First-principles data

With DFT (r2SCAN), we obtain for BeMnTa (Imma) a ρ of 10.66 g/cm³, a cohesion energy of 5.14 eV per atom and a total DOS at the Fermi energy of 0.45 per eV per atom.
With r2SCAN+rVV10, we obtain for LiP2Se6Ti (C2) a ρ of 4.20 g/cm³ and a cohesion energy of 3.66 eV per atom.
Calculations on As2HfO7 (R-3) with DFT (r2SCAN) yield a ρ of 4.31 g/cm³, a decomposition energy (negative if stable) of 28 meV atom⁻¹ and a cohesion energy of 5.25 eV per atom.
With r2SCAN+U, we obtain for F6FeKMg (Ima2) a ρ of 2.79 g/cm³ and a decomposition energy (negative if stable) of 22 meV atom⁻¹.
With DFT (PBE), we obtain for CrLaS3 (Pnma) a ρ of 4.69 g/cm³, a decomposition energy (negative if stable) of 27 meV atom⁻¹ and a cohesion energy of 4.96 eV per atom. Experimentally, CrLaS3 (triclinic) has a density of 4.24 g/cm³ (single crystal, X-ray density).
Calculations on Fe2GeO4 (Fd-3m) with r2SCAN+U yield a ρ of 5.50 g/cm³ and a decomposition energy (negative if stable) of -42 meV atom⁻¹. As measured, Fe2GeO4 (Fd-3m) has a density of 5.51 g/cm³ (spinel, calculated from cell).
Calculations on Ca4Zr5Te4O26 (C2) with DFT (r2SCAN) yield a ρ of 4.92 g/cm³ and a cohesion energy of 5.65 eV per atom.
Calculations on wurtzite AsGa with r2SCAN+rVV10 yield a ρ of 5.34 g/cm³, a decomposition energy (negative if stable) of 12 meV atom⁻¹ and a cohesion energy of 3.48 eV per atom. In the lab, AsGa (F-43m) shows a density of 5.32 g/cm³ (semi-insulating) and a cohesive energy of 3.26 eV per atom.
Calculations on KSnAs (P63mc) with r2SCAN+rVV10 yield a ρ of 4.16 g/cm³, a decomposition energy (negative if stable) of -36 meV atom⁻¹ and a cohesion energy of 2.99 eV per atom.
With DFT (r2SCAN), we obtain for Ir3Sr2Zn14 (R-3m) a ρ of 8.84 g/cm³, a cohesion energy of 2.71 eV per atom and a total DOS at the Fermi energy of 0.49 per eV per atom.
Calculations on Cu2ScTl (Fm-3m) with DFT (r2SCAN) yield a ρ of 9.50 g/cm³, a decomposition energy (negative if stable) of 61 meV atom⁻¹, a cohesion energy of 3.63 eV per atom and a total DOS at the Fermi energy of 0.33 per eV per atom.
With DFT (PBE), we obtain for B2CoV2 (Cmmm) a ρ of 6.37 g/cm³, a decomposition energy (negative if stable) of 63 meV atom⁻¹, a cohesion energy of 6.28 eV per atom and a total DOS at the Fermi energy of 0.65 per eV per atom.
With DFT (r2SCAN), we obtain for Pd6Sn2B (Fm-3m) a ρ of 10.65 g/cm³, a decomposition energy (negative if stable) of 33 meV atom⁻¹, a cohesion energy of 4.56 eV per atom and a total DOS at the Fermi energy of 0.44 per eV per atom.
With DFT (r2SCAN), we obtain for C2Ca5La (P4/nmm) a ρ of 2.26 g/cm³, a cohesion energy of 3.83 eV per atom and a total DOS at the Fermi energy of 0.91 per eV per atom.
Calculations on Co2TeSeBr2 (Pmm2) with r2SCAN+rVV10 yield a ρ of 6.08 g/cm³, a decomposition energy (negative if stable) of 139 meV atom⁻¹, a cohesion energy of 3.34 eV per atom and a total DOS at the Fermi energy of 0.16 per eV per atom.
With r2SCAN+rVV10, we obtain for Bi(BF4)F2 (P-1) a ρ of 4.77 g/cm³ and a cohesion energy of 4.63 eV per atom.
With DFT (r2SCAN), we obtain for HgSi6O12 (R-3) a ρ of 2.93 g/cm³, a decomposition energy (negative if stable) of 28 meV atom⁻¹ and a cohesion energy of 6.13 eV per atom.
Calculations on F12H8K2Pd (P-1) with r2SCAN+rVV10 yield a ρ of 2.55 g/cm³ and a cohesion energy of 3.46 eV per atom.
With DFT (r2SCAN), we obtain for B2NiTa (Pnma) a ρ of 11.46 g/cm³, a cohesion energy of 6.92 eV per atom and a total DOS at the Fermi energy of 0.21 per eV per atom. Measurements on B2NiTa (phase not stated) find a density of 10.1 g/cm³.
With DFT (r2SCAN), we obtain for Mn3NiH (P-4m2) a ρ of 6.87 g/cm³, a decomposition energy (negative if stable) of 70 meV atom⁻¹, a cohesion energy of 3.40 eV per atom and a total DOS at the Fermi energy of 0.56 per eV per atom.
With DFT (r2SCAN), we obtain for CaCd2Li6O6 (R-3) a ρ of 4.38 g/cm³, a decomposition energy (negative if stable) of 9 meV atom⁻¹ and a cohesion energy of 4.00 eV per atom.
Calculations on CrReO6 (P1) with DFT (r2SCAN) yield a ρ of 5.26 g/cm³ and a cohesion energy of 5.17 eV per atom.
With DFT (r2SCAN), we obtain for AlBa2O6Os (Fm-3m) a ρ of 7.88 g/cm³ and a cohesion energy of 5.81 eV per atom.
Calculations on CuFe2S3 (Cc) with DFT (r2SCAN) yield a ρ of 4.00 g/cm³, a decomposition energy (negative if stable) of 18 meV atom⁻¹ and a cohesion energy of 4.22 eV per atom. In experiments on CuFe2S3 (cubanite, Pnma), the density is 4.11 g/cm³.